DFT results

| formula | theory | remark | formation energy [eV/atom] |
|---|---|---|---|
| amorphous Ge22Si16As11S43.4Se7.7 | r²SCAN+D3 | a learned potential made the glass | -0.321 |